Within r²SCAN, the (001) facet of Mn$_4$Zr$_3$Si$_4$ in Immm is found to have an E$_{surf}$ of 2.11 J m-2.
Within r²SCAN, the (11-1) surface of MgIrO4 in P2/c is found to have an E$_{surf}$ of 1.00 J m-2.
The (105) facet of Sc$_2$Co$_2$O$_3$Se$_2$ in Immm was studied in r²SCAN, where its E$_{surf}$ equals 0.66 J m-2.
Within r2SCAN+rVV10, the (100) facet of AgCs$_2$SbCl$_6$ double perovskite in Fm$\bar{3}$m (terminated by half a plane of Cs$_2$Cl$_2$, with AgSbCl$_4$ beneath) is found to have an E$_{surf}$ of 0.33 J m-2.
Within r²SCAN, the (110) facet of GaIrSc$_2$ in P4/mmm is found to have an E$_{surf}$ of 1.42 J m-2.
The (105) facet of SnCs$_4$Te$_4$ in I$\bar{4}$2m was studied in r2SCAN+rVV10, where its E$_{surf}$ equals 0.26 J m-2.
The (100) facet of TiGeSb in P4/nmm (TiGeSb-terminated, with TiGeSb beneath) was studied in r²SCAN, where its E$_{surf}$ equals 1.29 J m-2.
Within r²SCAN, the (110) facet of Ag$_2$W$_5$ in C2/m (8.7 Å thick) is found to have an E$_{surf}$ of 2.79 J m-2.
Within r²SCAN, the (11-2) surface of La2TiRuO6 in P21/c is found to have an E$_{surf}$ of 1.36 J m-2.
The (010) facet of Y$_2$Ca$_3$Ge$_5$ in Cmcm was studied in r²SCAN, where its E$_{surf}$ equals 0.51 J m-2.
Within r²SCAN, the (110) surface of NdAcON in P4/mmm is found to have an E$_{surf}$ of 0.75 J m-2.
Within r²SCAN, the (201) facet of CoS$_2$ in Pa$\bar{3}$ is found to have an E$_{surf}$ of 0.84 J m-2.
Within r²SCAN, the (100) facet of B-type Dy$_2$O$_3$ (terminated by half a plane of O, with DyO beneath) is found to have an E$_{surf}$ of 1.30 J m-2.
Within r²SCAN, the (100) facet of Cu$_7$YO$_{12}$ in Im$\bar{3}$ (terminated by half a plane of Cu, with 2 O beneath) is found to have an E$_{surf}$ of 1.57 J m-2.
Within r²SCAN, the (10$\bar{1}$5) facet of W$_2$V$_3$B$_4$C$_3$ in P$\bar{6}$m2 is found to have an E$_{surf}$ of 2.77 J m-2.
The (001) facet of CuCa$_2$Cl$_5$ in P$\bar{1}$ was studied in r2SCAN+rVV10, where its E$_{surf}$ equals 0.11 J m-2.
Within r2SCAN+SOC, the (101) facet of Sn$_2$Rh in I4/mcm (8.5 Å thick) is found to have an E$_{surf}$ of 0.83 J m-2.
The (100) facet of Sn$_2$MgO$_5$ in Cmcm was studied in r²SCAN, where its E$_{surf}$ equals 0.98 J m-2.
Within r2SCAN+SOC, the (11$\bar{2}$0) facet of IrHfGe in P6$_3$mc (10.6 Å thick) (remark: doubtful: it includes the strain energy of another functional's geometry) is found to have an E$_{surf}$ of 1.54 J m-2.
Within HSE12s, the (110) facet of Al$_3$Co$_2$Mn in P4/mmm (6.0 Å thick) (remark: doubtful: it includes the strain energy of another functional's geometry) is found to have an E$_{surf}$ of 1.21 J m-2.
Within r2SCAN+rVV10, the (100) facet of ReTa$_5$Cs$_6$OCl$_2$F$_{32}$ in P1 is found to have an E$_{surf}$ of 0.18 J m-2.
Within r²SCAN, the (0001) facet of AlNi$_2$Ca in P6$_3$/mmc (without spin polarization) is found to have an E$_{surf}$ of 1.07 J m-2.
Within r²SCAN, the (101) facet of Y$_5$BS$_4$ in C2/m is found to have an E$_{surf}$ of 0.85 J m-2.
The (010) facet of GaBiSe$_3$ in Ama2 was studied in r2SCAN+D4, where its E$_{surf}$ equals 0.10 J m-2.